Ru₂MnSb (Fm3̄m) / r²SCAN / magnetic moment per formula unit: 0.00 μB
Cs₂Rb₂RhO₄ (Cm) / SCAN (remark: another spin order may be lower) / magnetic moment per formula unit: 3.00 μB
CsCrP2TeS6 (C2) / r2SCAN+rVV10 / total spin moment: 0.00 μB/formula unit
Cs3Ho2F9 (R3m) / r²SCAN (remark: 4f moments left out) / magnetic moment: 0.00 μB/formula unit
Ti₃Se₂S₂Cl₄ (P2/m) / HSEsol / net moment: 0.00 μB/formula unit
BaYbLuNiO₅ (Imm2) / r²SCAN (remark: 4f moments left out; another spin order may be lower) / magnetic moment: 2.00 μB/formula unit
Fe₂Ga (P3̄m1) / TASK / magnetic moment: 5.06 μB per formula unit
KAl7Si2F30 (C2/c) / r²SCAN / magnetic moment per formula unit: 0.00 μB
KPrTe4 (P4/nbm) / r²SCAN (remark: other calculations of this phase find no net moment) / net magnetic moment: 2.08 μB/formula unit
CeAuSb2 (P4/nmm) / GGA-PBEsol / magnetic moment per formula unit: 0.47 μB
BPS4 (I222) / HSE06+D3 / total magnetic moment per formula unit: 0.00 μB
Fe₃Pt₂Ni₃ (P4mm) / GGA-PBE (remark: another spin order may be lower) / total magnetic moment per formula unit: 10.97 μB
Li₃ErBi₂ (P3̄m1) / DFT-LDA (remark: another spin order may be lower) / net moment: 2.57 μB per formula unit
LaScSe₃ (Pnma) / r2SCANh / total spin moment: 0.00 μB/formula unit
Si(CN)Br₃ (R3m) / r2SCAN+D4 / net moment: 0.00 μB/formula unit
ZnNi₇Ge₁₂O₃₂ (Cm) / r2SCAN+U (remark: the magnetic order is undecided) / magnetic moment per formula unit: 2.00 μB
CaSnO3 (Pnma) / r2SCAN+rVV10 / magnetic moment: 0.00 μB per formula unit
ScFeGe (I4/mmm) / GGA-PBEsol / total magnetic moment: 0.2 μB/formula unit
MgAl6Si4C9 (C2/c) / HSEsol / magnetic moment: 0.00 μB/formula unit
MnFeNi₂ (P4/mmm) / DFT-LDA / net moment: 6.83 μB/formula unit
Ac₂Ir₂In (P4/mbm) / r²SCAN / net magnetic moment: 0.00 μB per formula unit
Be₂Al₂CSe₃ (P4̄m2) / r²SCAN / net moment per formula unit: 0.00 μB
Li₂MnS₂ (I2₁2₁2₁) / GGA-PBEsol / net moment: 0.00 μB per formula unit
WTi₂VO₈ (Pm) / GGA-PBEsol (remark: another spin order may be lower) / total magnetic moment: 2.02 μB per formula unit
Mn₆NiBi₂ (P6̄2m) / GGA-PBEsol (remark: doubtful) / net moment per formula unit: 0.23 μB
VSnZrSe₆ (P3m1) / GGA-PBE (remark: another spin order may be lower) / total magnetic moment per formula unit: 1.13 μB
Tc₂PH (P6₃/mmc) / r²SCAN / total spin moment: 0.00 μB/formula unit
Yb3Zn3Bi4 (I-43d) / r²SCAN / total magnetic moment per formula unit: 0.00 μB
CoNi₂Cu (C2/m) / GGA-PBEsol (remark: another spin order may be lower) / total magnetic moment: 2.73 μB/formula unit
MoS3 (Cm) / r2SCAN+rVV10 / net magnetic moment: 0.00 μB/formula unit
Cs₂MnWN₄ (Cm) / r²SCAN (remark: the magnetic order is undecided) / total magnetic moment per formula unit: 0.00 μB
HfRu₂Te₆ (Pnma) / r2SCAN+rVV10 / magnetic moment per formula unit: 0.00 μB